Calculated properties

formula & symmetry & case & functional & remark & result \\
\hline
Zr$_3$TiTa$_2$Ge$_4$ & Amm2 & - & DFT-r2SCAN & - & unit-cell edge length a 3.714 Å; cell length b 9.849 Å; c lattice constant 9.746 Å; density 9.074 g/cm³; average nearest-neighbor distance 2.631 Å \\
Y$_2$Mg$_2$In & R-3m & - & DFT-r2SCAN & - & absorptive part of the interband relative permittivity at 0.5 eV 71; absorptive part of the interband relative permittivity at 0.75 eV 47; absorptive part of the interband relative permittivity at 1 eV 29; absorptive part of the interband relative permittivity at 1.25 eV 17; absorptive part of the interband relative permittivity at 1.5 eV 15; absorptive part of the interband relative permittivity at 2 eV 12 \\
Tl$_5$BiS$_4$ & C2/m & - & r2SCAN+rVV10 & - & ΔE(VB1–VB2) 0.34 eV \\
ScZrPTe & R3m & - & DFT-r2SCAN & - & DOS at the Fermi level 0.18 per eV per atom \\
VAuGa & P2$_1$/m & - & DFT-r2SCAN & - & V 3d projected DOS at the Fermi level (states/eV per V atom) 0.42; Au 5d projected DOS at the Fermi level (states/eV per Au atom) 0.061; Ga 4s projected DOS at the Fermi level (states/eV per Ga atom) 0.024; Ga 4p projected DOS at the Fermi level (states/eV per Ga atom) 0.22 \\
LaY3V4O16 & C222 & - & DFT-r2SCAN & - & highest polar LO phonon frequency 960 cm-1 \\
Ba$_3$Ir$_4$Ga$_4$ & I-43m & - & DFT-r2SCAN & - & electric field gradient V$_{zz}$ at Ba -17.2 ×10²¹ V/m²; η$_Q$(Ba) 0.00; magnitude of the Ba quadrupole coupling constant 98.0 MHz; highest nuclear quadrupole resonance frequency of barium 49.0 MHz; electric field gradient V$_{zz}$ at Ga -11.5 ×10²¹ V/m²; η$_Q$(Ga) 0.00 \\
Cu2GeSiAs4 & I-4 & - & DFT-r2SCAN & - & C16 1.0 GPa \\
In$_4$GaP$_3$As$_2$ & R3m & - & DFT-r2SCAN & without LO-TO splitting & highest optical phonon frequency at Γ 335 cm-1 \\
Cd$_4$SiS$_6$ & Cc & mobile holes (h⁺) & r2SCAN+SOC & - & Seebeck coefficient at 900 K and a carrier concentration of 1e+18 cm⁻³ 767 μV K⁻¹; Seebeck coefficient at 900 K and a carrier concentration of 1e+19 cm⁻³ 569 μV K⁻¹; Seebeck coefficient at 900 K and a carrier concentration of 1e+20 cm⁻³ 372 μV K⁻¹; Seebeck coefficient at 900 K and a carrier concentration of 1e+21 cm⁻³ 185 μV K⁻¹ \\
CsSr$_2$SbO$_5$ & Immm & - & GW (G₀W₀@r2SCAN) & - & energy at which optical absorption first reaches 10 per micrometre 5.921 eV; reflectance at 589 nm 8.559 %; n at 589 nm 1.827; extinction coefficient k at 589 nm 0.000; n at 193 nm 2.208; extinction coefficient k at 193 nm 0.436 \\
YHf2Pt2 & I4/mmm & - & DFT-r2SCAN & - & DOS at the Fermi level 0.65 per eV per atom \\
Sb$_2$SiSe$_7$ & P2$_1$ & - & DFT-r2SCAN & - & density 4.40 g/cm³; energy relative to competing phases 12 meV atom⁻¹; atomisation energy per atom 3.03 eV/atom \\
Mn$_6$Co$_5$Ni & Immm & neutral manganese monovacancy (next to 6 Co and 2 Ni), vs. pure elements, 24 atoms/cell & DFT-PBEsol & - & E$_f$ 2.19 eV \\
ThNF & R-3m & - & DFT-r2SCAN & - & Th 6d orbital occupancy per atom 1.7; occupied Th 6d band center relative to the valence band maximum -3.58 eV; Th 5f orbital occupancy per atom 0.6; occupied Th 5f band center relative to the valence band maximum -2.20 eV; N 2p orbital occupancy per atom 3.9; occupied N 2p band center relative to the valence band maximum -1.81 eV \\
NiZrF$_6$ & R-3 & - & r2SCAN+U & - & C11 41.7 GPa; C12 -23.6 GPa; C13 13.8 GPa; C33 71.9 GPa; C44 38.5 GPa; C14 -18.7 GPa \\
NiRh$_2$Te$_4$ & C2/m & - & DFT-r2SCAN & - & average volume per atom 21.7 Å3/atom \\
BiMnInO$_6$ & P-31c & calculated at 600 K & r2SCAN+U & - & lattice thermal conductivity along the a axis 4.8 W m⁻¹ K⁻¹; lattice thermal conductivity along [010] 4.8 W m⁻¹ K⁻¹; LTC along the c-axis 4.6 W m⁻¹ K⁻¹ \\
Mn3Sb4(N2H4)2(OH)2S8 & P-1 & - & r2SCAN+rVV10 & - & energy above the ground-state hull 72 meV atom⁻¹; atomisation energy per atom 3.59 eV/atom; density 3.65 g/cm³; formation energy with SOC -0.545 eV/atom \\
La$_2$CuGa$_3$ & Fmmm & - & DFT-r2SCAN & - & real permittivity ε′ at 633 nm 3.5; ε$_2$ at 633 nm 13 \\
WPN & P3m1 & (11-20) facet & DFT-r2SCAN & - & work function Φ 3.73 eV \\
diopside (CaMgSi2O6) & C2/c & O vacancy, site 8f at 0.14 0.25 0.68, in the growth that favours it most & r2SCAN with HSE06 band edges & further charges may be stable & defect formation energy E^f for a mid-gap Fermi level 1.07 eV \\
Ca2GaRuO6 & P21/c & (001) surface, ending in 2 O over GaRu, from the bulk band edges & DFT-r2SCAN & - & E$_{vac}$ − E$_{VBM}$ 6.14 eV \\
Ag$_3$TaS$_4$ & P-43m & substitutional fluorine on the sulfur site, at the defect's most favorable μ limit & r2SCAN+rVV10 with HSE06 band edges & - & defect formation energy of the +1 charge state for E$_F$ at the valence band edge 0.89 eV; defect formation energy of the 0 charge state for E$_F$ at the valence band edge 2.55 eV; defect formation energy of the -1 charge state for E$_F$ at the valence band edge 4.27 eV \\